Computed values

At the r²SCAN+rVV10 level, CaIn5Bi2 (#55) shows a width of hyperbolic range of 0.00 eV and a mean interband ε2 from 800 to 2500 nm of 84.
At the SevenNet-0 (machine-learned potential) level, Cs6H2ClF3 (Cm) shows a formation energy of -1.7 eV per atom.
At the PET-OMAD-S (machine-learned potential) level, BePbSb2 (#122) (+2% biaxial strain in the (100) plane, other dimensions held) (remark: without LO-TO splitting) shows a highest zone-center phonon frequency of 459 cm⁻¹.
At the hybrid DFT (HSE06) level, the Al-H pair (Al_{Mg}–H_{i}) in MgO shows a metastable transition level above valence band (+2/+1) of 5.10 eV, a metastable transition level below conduction band (+2/+1) of 1.44 eV, a metastable transition level above valence band (+1/0) of 3.56 eV and a metastable transition level below conduction band (+1/0) of 2.98 eV.